CaTaSbO6 [P-31c] by DFT (r2SCAN) -> ωLO,max 715 cm^-1
HfTe4 [P21/m] by optB86b-vdW -> net spin moment 0.00 μ_B/atom
CsKCd2As2 [P4mm] by r²SCAN+rVV10 -> average volume per atom 29.5 A^3/atom
Ac2PoO2 [I4/mmm] by DFT (r2SCAN) -> net spin moment 0.00 μ_B/atom
Sr2C3 [Pnnm] by DD-PBE0 -> theoretical lowest direct bandgap 2.530 eV
Ta2Ni on 3C-SiC(110) by r²SCAN with HSE06 band edges (remark: this method failed its lab check) -> n-SBH 0.32 eV, p-SBH 1.91 eV
AgS2 [C2/m] by r²SCAN+rVV10 -> average QTAIM charge of Ag 0.46 e, average QTAIM charge of S -0.23 e
GdVB4 [Pbam] by DFT (r2SCAN) -> log-log slope of magnetic moment versus volume 0.13, K 206 GPa